At the r2SCAN level, L12 LaSn3 shows a scattering efficiency per unit path length and solid angle of the strongest Raman peak of 0 ×10⁻⁹ per cm per sr and a total Raman scattering efficiency S of 0 ×10⁻⁹ per cm per sr.
At the r2SCAN level, cubic CrIr3 [Pm-3m] shows a scattering efficiency per unit path length and solid angle of the strongest Raman peak of 0 ×10⁻⁹ per cm per sr and a total Raman scattering efficiency S of 0 ×10⁻⁹ per cm per sr.
According to r2SCAN, B2 VRu [Pm-3m] has a scattering efficiency per unit path length and solid angle of the strongest Raman peak of 0 ×10⁻⁹ per cm per sr and a total Raman scattering efficiency S of 0 ×10⁻⁹ per cm per sr.